First-principles data

| Formula | Symmetry | Case | Theory | Remark | Result |
|---|---|---|---|---|---|
| zinc-blende GaAs | F-43m | Si on Ga's site next to Si on Ga's site | r2SCAN | - | association energy for (Si(Ga)–Si(Ga))^+2 from Si(Ga)^+1 + Si(Ga)^+1 (positive means attraction) -0.30 eV |
| beta-Si3N4 | P63/m | Ge on Si's site next to Ge on Si's site | HSE06 | - | association energy for Fermi energy at the valence band edge (positive means attraction) -0.05 eV; association energy for Fermi energy at mid-gap (positive means attraction) -0.05 eV; association energy for neutral pair from neutral constituents (positive means attraction) -0.05 eV |
| α-quartz SiO2 | - | carbon-vacancy pair (C(Si)–V(Si)) | HSE06 | C_Si–v_Si(0) may not be converged; C_Si–v_Si can rearrange into a lower defect | association energy for (C(Si)–V(Si))^0 from C(Si)^0 + V(Si)^0 (positive means attraction) 0.67 eV |
| ZrHfO4 | Pc, No. 7 | fluorine-vacancy pair (F(O)–V(Hf)), ordered alloy | HSE06 | F_O–v_Hf can rearrange into a lower defect; v_Hf can rearrange into a lower defect | association energy for Fermi energy at mid-gap (positive means attraction) 1.55 eV; association energy for Fermi energy at the conduction band edge (positive means attraction) 0.96 eV |
| baddeleyite (ZrO2) | - | magnesium-silicon pair (Mg(Zr)–Si(Zr)) | HSE06 | the host may rearrange around Mg_Zr–Si_Zr(0) | association energy for (Mg(Zr)–Si(Zr))^0 from Mg(Zr)^0 + Si(Zr)^0 (positive means attraction) 1.02 eV |
| diamond (C) | - | sulfur-sulfur pair (S(C)–S(C)) | HSE06 | - | association energy for Fermi energy at mid-gap (positive means attraction) 0.21 eV; association energy for Fermi energy at the conduction band edge (positive means attraction) 3.12 eV; association energy for neutral pair from neutral constituents (positive means attraction) 1.64 eV |
| monoclinic HfO2 | P21/c, No. 14 | barium-sulfur pair (Ba(Hf)–S(O)) | HSE06 | Ba_Hf–S_O(+4) may not be converged; the host may rearrange around Ba_Hf(0) | association energy for (Ba(Hf)–S(O))^+4 from Ba(Hf)^0 + S(O)^+4 (positive means attraction) 4.05 eV |
| alpha-Al2O3 | - | lanthanum-vacancy pair (La(Al)–V(O)) | HSE06 | a lower state of La_Al–v_O(+3) may be missing | association energy for Fermi energy at the valence band edge (positive means attraction) 1.67 eV |
| bixbyite In2O3 | - | magnesium-magnesium pair (Mg(In)–Mg(In)) | HSE06 | the host may rearrange around Mg_In–Mg_In(+1); the host may rearrange around Mg_In(+1) | association energy for (Mg(In)–Mg(In))^+1 from Mg(In)^0 + Mg(In)^+1 (positive means attraction) 1.48 eV |
| rutile SnO2 | - | zinc-vacancy pair (Zn(Sn)–V(O)) | r2SCAN | - | association energy for (Zn(Sn)–V(O))^+1 from Zn(Sn)^-1 + V(O)^+2 (positive means attraction) 1.87 eV; association energy for (Zn(Sn)–V(O))^0 from Zn(Sn)^-2 + V(O)^+2 (positive means attraction) 2.61 eV |
| alpha-SnO | P4/nmm | F on O's site next to Y on Sn's site | HSE06 | F_O–Y_Sn(+2) has rearranged away from the named sites | association energy for Fermi energy at the valence band edge (positive means attraction) 0.18 eV |
| wurtzite GaN | P63mc | C on Ga's site next to Li on Ga's site | HSE06 | - | association energy for (C(Ga)–Li(Ga))^+1 from C(Ga)^+1 + Li(Ga)^0 (positive means attraction) 1.51 eV; association energy for (C(Ga)–Li(Ga))^0 from C(Ga)^+1 + Li(Ga)^-1 (positive means attraction) 1.70 eV; association energy for (C(Ga)–Li(Ga))^-1 from C(Ga)^+1 + Li(Ga)^-2 (positive means attraction) 1.49 eV |
| BN | F-43m | O on N's site next to interstitial H | r2SCAN | - | association energy for (O(N)–H(i))^+2 from O(N)^+1 + H(i)^+1 (positive means attraction) -0.63 eV; association energy for (O(N)–H(i))^0 from O(N)^+1 + H(i)^-1 (positive means attraction) 2.20 eV |
| ZnGaInO4 | P2/m, No. 10 | tungsten-hydrogen pair (W(In)–H(i)), ordered alloy | HSE06 | - | association energy for Fermi energy at the conduction band edge (positive means attraction) -0.19 eV; association energy for neutral pair from neutral constituents (positive means attraction) -0.19 eV |
| rutile GeO2 | - | arsenic-vacancy pair (As(Ge)–V(Ge)) | HSE06 | As_Ge–v_Ge(+1) can rearrange into a lower defect; the host may rearrange around As_Ge–v_Ge(+1); As_Ge–v_Ge can rearrange into a lower defect; v_Ge(0) can rearrange into a lower defect; the host may rearrange around v_Ge(0); v_Ge can rearrange into a lower defect | association energy for (As(Ge)–V(Ge))^+1 from As(Ge)^+1 + V(Ge)^0 (positive means attraction) 0.41 eV |
| monoclinic Ga2O3 | - | titanium-zirconium pair (Ti(Ga)–Zr(Ga)) | HSE06 | - | association energy for Fermi level at the host's own trapped hole's level (positive means attraction) -0.29 eV; association energy for Fermi energy at mid-gap (positive means attraction) -0.29 eV; association energy for Fermi energy at the conduction band edge (positive means attraction) 0.09 eV; association energy for neutral pair from neutral constituents (positive means attraction) 0.09 eV |